{"formula": "InVF4", "sg": "C2/c", "xc": "r²SCAN+U", "isochoric heat capacity (50 K) [J/(mol K)]": 37.8, "isochoric heat capacity (100 K) [J/(mol K)]": 73.8, "isochoric heat capacity (200 K) [J/(mol K)]": 112.2, "isochoric heat capacity (298 K) [J/(mol K)]": 129.0, "isochoric heat capacity (600 K) [J/(mol K)]": 144.0, "isochoric heat capacity (1000 K) [J/(mol K)]": 147.6}
{"formula": "La2Ni8RhAl", "sg": "Cmmm, #65", "xc": "r2SCAN meta-GGA", "energy above hull [meV/atom]": 51, "cohesive energy [eV/atom]": 4.86, "states at Fermi level [per eV per atom]": 0.70, "unenhanced Sommerfeld coefficient [mJ/(mol K²)]": 19.9, "density [g/cm³]": 8.27}
{"formula": "La6S5", "sg": "C2/m", "xc": "r²SCAN+rVV10", "energy above hull [meV/atom]": 40, "cohesive energy [eV/atom]": 5.91, "states at Fermi level [per eV per atom]": 0.57, "unenhanced Sommerfeld coefficient [mJ/(mol K²)]": 14.7, "density [g/cm³]": 5.49}
{"formula": "Pb4SnTe5", "sg": "R-3m, #166", "xc": "r²SCAN+rVV10, harmonic, at constant volume", "harmonic heat capacity at 298 K by r2SCAN [J/(mol K)]": 247}
{"formula": "Ti2NiAl3", "case": "(10-10) slab, approximately 9 Å thick, indexed in the unit cell of the ordered structure", "xc": "PBEsol+DMFT", "electronic heat capacity coefficient γ [mJ/(mol K²)]": 25.176}
{"formula": "amorphous Si-La-Al-O (cation ratio Si:La:Al = 69:21:10)", "xc": "r²SCAN+rVV10", "remark": "a learned potential made the glass", "vibrational entropy at 300 K [k_B per atom]": 1.98, "zero-point energy [meV/atom]": 93.2}
{"formula": "Sr6RhAg2", "sg": "P21/c", "xc": "r2SCAN meta-GGA", "energy above hull [meV/atom]": 17, "cohesive energy [eV/atom]": 2.64, "states at Fermi level [per eV per atom]": 0.58, "unenhanced Sommerfeld coefficient [mJ/(mol K²)]": 12.33, "density [g/cm³]": 4.05}
{"formula": "NiAuIn2", "sg": "P-3m1, #164", "xc": "r2SCAN meta-GGA", "energy above hull [meV/atom]": 31, "cohesive energy [eV/atom]": 3.44, "states at Fermi level [per eV per atom]": 0.40, "unenhanced Sommerfeld coefficient [mJ/(mol K²)]": 3.76, "density [g/cm³]": 10.24, "formation energy with spin-orbit coupling [eV/atom]": -0.231}
{"formula": "delafossite silver aluminum oxide (AgAlO2)", "sg": "R-3m, #166", "case": "external pressure of 6 GPa", "xc": "PET-OMAD-S (machine-learned potential)", "entropy at 298.15 K [J/(mol K)]": 68.84}
{"formula": "Cr2CoIr9", "sg": "P4/mmm, #123", "xc": "r2SCAN meta-GGA", "energy above hull [meV/atom]": 27, "cohesive energy [eV/atom]": 6.46, "states at Fermi level [per eV per atom]": 0.87, "unenhanced Sommerfeld coefficient [mJ/(mol K²)]": 24.7, "density [g/cm³]": 19.1, "formation energy with spin-orbit coupling [eV/atom]": -0.152}
{"formula": "K3Sc2PaS6", "sg": "C2/m, #12", "xc": "r2SCAN meta-GGA", "energy above hull [meV/atom]": 34, "cohesive energy [eV/atom]": 4.82, "states at Fermi level [per eV per atom]": 0.47, "unenhanced Sommerfeld coefficient [mJ/(mol K²)]": 13.4, "density [g/cm³]": 3.60, "formation energy with spin-orbit coupling [eV/atom]": -1.923}
{"formula": "NaGdTi2O6", "sg": "Pmn21", "xc": "a learned potential, harmonic, at constant volume, without any electrons' part, on a structure that the potential relaxed and DFT didn't", "harmonic heat capacity at 298 K by a learned potential [J/(mol K)]": 193}
{"formula": "NiVO4", "sg": "P2/c, #13", "case": "external pressure of 3 GPa", "xc": "PBEsol+DMFT", "electronic heat capacity coefficient γ [mJ/(mol K²)]": 31.530}
{"formula": "Sc6CuAl5", "sg": "Cmmm, #65", "xc": "r2SCAN meta-GGA", "energy above hull [meV/atom]": 23, "cohesive energy [eV/atom]": 4.27, "states at Fermi level [per eV per atom]": 0.51, "unenhanced Sommerfeld coefficient [mJ/(mol K²)]": 14.3, "density [g/cm³]": 3.42}
{"formula": "La2ZrRh4Sb3", "sg": "P-4m2, #115", "xc": "r2SCAN meta-GGA", "energy above hull [meV/atom]": 81, "cohesive energy [eV/atom]": 5.28, "states at Fermi level [per eV per atom]": 0.73, "unenhanced Sommerfeld coefficient [mJ/(mol K²)]": 17.2, "density [g/cm³]": 8.77, "formation energy with spin-orbit coupling [eV/atom]": -0.979}
{"formula": "C8H12Br4", "sg": "P2_1/c, #14", "xc": "r²SCAN+rVV10", "vibrational entropy (50 K) [J/(mol K)]": 67, "vibrational entropy (100 K) [J/(mol K)]": 139, "vibrational entropy (200 K) [J/(mol K)]": 242, "vibrational entropy (298 K) [J/(mol K)]": 324, "vibrational entropy (600 K) [J/(mol K)]": 533, "vibrational entropy (1000 K) [J/(mol K)]": 746}
{"formula": "ZrAl4C4", "sg": "P-3m1, #164", "xc": "r2SCAN meta-GGA", "energy above hull [meV/atom]": 18, "cohesive energy [eV/atom]": 6.01, "states at Fermi level [per eV per atom]": 0.14, "unenhanced Sommerfeld coefficient [mJ/(mol K²)]": 2.88, "density [g/cm³]": 3.86}
{"formula": "La8CuAl2", "sg": "C2/m, #12", "xc": "r2SCAN meta-GGA", "energy above hull [meV/atom]": 19, "cohesive energy [eV/atom]": 4.07, "states at Fermi level [per eV per atom]": 0.83, "unenhanced Sommerfeld coefficient [mJ/(mol K²)]": 21.4, "density [g/cm³]": 6.03}
{"formula": "W2RuIr", "sg": "Pmma", "xc": "r2SCAN meta-GGA", "energy above hull [meV/atom]": 90, "cohesive energy [eV/atom]": 7.45, "states at Fermi level [per eV per atom]": 0.73, "unenhanced Sommerfeld coefficient [mJ/(mol K²)]": 6.84, "density [g/cm³]": 18.53, "formation energy with spin-orbit coupling [eV/atom]": -0.105}
{"formula": "niobium gallium carbide MAX phase (Nb2GaC)", "case": "+1.6% biaxial strain parallel to (10-10)", "xc": "PBEsol+DMFT", "electronic heat capacity coefficient γ [mJ/(mol K²)]": 4.656}
{"formula": "RhCoHgAl", "sg": "F-43m, #216", "xc": "PBEsol+DMFT", "electronic heat capacity coefficient γ [mJ/(mol K²)]": 9.412}
{"formula": "Sr3CaAl8", "sg": "P3m1, #156", "xc": "r2SCAN meta-GGA", "energy above hull [meV/atom]": 38, "cohesive energy [eV/atom]": 3.29, "states at Fermi level [per eV per atom]": 0.48, "unenhanced Sommerfeld coefficient [mJ/(mol K²)]": 13.4, "density [g/cm³]": 3.11}
{"formula": "CoNiAgCu", "sg": "Pmm2, #25", "xc": "PBEsol+DMFT", "electronic heat capacity coefficient γ [mJ/(mol K²)]": 113.92}
{"formula": "Y2Ni4AlSi3", "sg": "P-4m2", "case": "+1.6% biaxial strain in the (001) plane, other dimensions held", "xc": "PBEsol+DMFT", "electronic heat capacity coefficient γ [mJ/(mol K²)]": 14.58}